Task: estimate the GFN1-xTB (tight binding) result for intermetallic Nb8Cu (#139).
Answer: unit cell volume (Z = 2) 333.0 Å³

Q: What does rVV10 give for C10Br22 (#2)?
A: The conventional cell volume (32 atoms) is 783.8 Å³.

Task: estimate the MACE-MPA-0 (machine-learned potential) result for CuMnO2 (copper manganese oxide) (#12) (remark: not the ground state).
Answer: cell volume V (8 atoms) 98.60 Å³

Task: estimate the PET-MAD-S 1.6 (machine-learned potential) result for delafossite CuAlO2 (R-3m).
Answer: unit cell volume (hexagonal axes, 12 atoms) 119.1 Å³